DFT results

Task: estimate the r²SCAN with HSE06 band edges result for Be_B in Ba₆SrZrB₆O₁₈ (space group R3̄).
Answer: emission bandwidth at room temperature for electron capture by a center of charge 0 0.73 eV

Q: What does r²SCAN with HSE06 band edges give for Nd_Ti in Ti₂O₉P₂ (space group P1̄) (atomic position 2i: 0.28, 0.77, 0.15) (remark: further charges may be stable)?
A: The emission bandwidth at room temperature for electron capture by a center of charge 0 is 0.83 eV.

Q: What does r²SCAN with HSE06 band edges give for O vacancy in monoclinic LaTaO4 (space group P21/c) (site 4e at 0.16 -0.01 0.14) (remark: further charges may be stable)?
A: The full width at half maximum of the emission band at room temperature for hole capture at charge +1 is 0.70 eV.

Q: What does r²SCAN with HSE06 band edges give for Vac_Ba in MgCa₂BaSi₂O₈ (space group P3̄) (remark: further charges may be stable)?
A: The emission bandwidth at room temperature for electron capture by a center of charge -1 is 0.81 eV.

Q: What does r²SCAN with HSE06 band edges give for Cr_V in VAlO₄ (space group P1̄) (atomic position 2i: 0.48, 0.2, 0.38)?
A: The full width at half maximum of the emission band at room temperature for hole capture at charge 0 is 0.72 eV.

Task: estimate the r²SCAN+rVV10 with HSE06 band edges result for I_Se in GeAsSe (space group C2/m) (remark: further charges may be stable).
Answer: full width at half maximum of the emission band at room temperature for hole capture at charge 0 0.21 eV

Task: estimate the r²SCAN with HSE06 band edges result for O_F in KAsF₆ (space group R3̄m).
Answer: full width at half maximum of the emission band at room temperature for hole capture at charge -1 0.87 eV

Task: estimate the HSE06 hybrid DFT result for C_N in α-Si₃N₄ (2a (0, 0, 0.29)).
Answer: emission bandwidth at room temperature for electron capture by a center of charge 0 0.72 eV

Q: What does r²SCAN with HSE06 band edges give for vanadium replacing Sr in ordered Ba₀.₂₅Sr₀.₇₅O (space group Cmmm) (crystallographic site 2b, atomic coordinates (0.5, 0, 0))?
A: The emission bandwidth at room temperature for electron capture by a center of charge +3 is 0.78 eV.

Q: What does r²SCAN with HSE06 band edges give for Vac_N in BeGeN₂ (space group Pna2₁) (4a (0.07, 0.12, 0.37)) (remark: further charges may be stable)?
A: The full width at half maximum of the emission band at room temperature for hole capture at charge 0 is 0.55 eV.

Q: What does r²SCAN with HSE06 band edges give for Mg_Sc in ordered Sc₀.₂₅Al₀.₇₅N (space group Cm)?
A: The emission bandwidth at room temperature for electron capture by a center of charge 0 is 0.50 eV.

Task: estimate the r²SCAN with HSE06 band edges result for Tmᵢ in Tm₃B₅O₁₂ (space group Pmna).
Answer: full width at half maximum of the emission band at room temperature for hole capture at charge +2 0.71 eV

Task: estimate the r²SCAN+rVV10 with HSE06 band edges result for Cl_O in Au₂O₇Se₂ (space group Pba2) (2a (0, 0, 0.69)).
Answer: full width at half maximum of the emission band at room temperature for hole capture at charge 0 0.41 eV

Task: estimate the r²SCAN with HSE06 band edges result for Ti_Ta in TaY₃O₇ (space group C222₁) (remark: further charges may be stable).
Answer: emission bandwidth at room temperature for electron capture by a center of charge 0 0.70 eV

Task: estimate the r²SCAN with HSE06 band edges result for F on Se's site in ZnBeSe2 (space group I-42d).
Answer: emission bandwidth at room temperature for electron capture by a center of charge 0 0.59 eV

Task: estimate the DD-RSH-CAM result for Rh_Si in 3C-SiC (remark: further charges may be stable).
Answer: full width at half maximum of the emission band at room temperature for hole capture at charge 0 0.38 eV

Q: What does r²SCAN with HSE06 band edges give for N_O in Zr₂WO₁₂P₂ (space group Pbcn) (8d site (0.07, 0.35, 0.87))?
A: The emission bandwidth at room temperature for electron capture by a center of charge 0 is 0.77 eV.

Task: estimate the r²SCAN with HSE06 band edges result for Li_Mg in Ta₂MgBa₃O₉ (space group P3̄m1).
Answer: emission bandwidth at room temperature for electron capture by a center of charge 0 0.70 eV

Task: estimate the r²SCAN with HSE06 band edges result for N_O in ReNa₃Rb₂O₆ (space group C2/m) (8j site at (0.22, 0.37, 0.7)).
Answer: full width at half maximum of the emission band at room temperature for hole capture at charge -1 0.59 eV

Task: estimate the r²SCAN+rVV10 with HSE06 band edges result for Cl_O in α-V₂O₅ (space group Pmmn) (4e (0.25, 0.1, 0.49)) (remark: further charges may be stable).
Answer: full width at half maximum of the emission band at room temperature for hole capture at charge 0 0.51 eV

Q: What does r²SCAN with HSE06 band edges give for F_O in alpha-TeO₂ (space group P4₁2₁2)?
A: The full width at half maximum of the emission band at room temperature for hole capture at charge -1 is 0.57 eV.

Task: estimate the r²SCAN with HSE06 band edges result for N_S in Zn₂Sr₂O₂SeS (space group P3m1) (remark: further charges may be stable).
Answer: emission bandwidth at room temperature for electron capture by a center of charge 0 0.53 eV

Task: estimate the r²SCAN with HSE06 band edges result for S on F's site in TmMoO4F (space group C2/m) (remark: further charges may be stable).
Answer: full width at half maximum of the emission band at room temperature for hole capture at charge -1 0.65 eV

Q: What does r²SCAN with HSE06 band edges give for Hᵢ in BN (space group F4̄3m)?
A: The full width at half maximum of the emission band at room temperature for hole capture at charge -1 is 0.93 eV.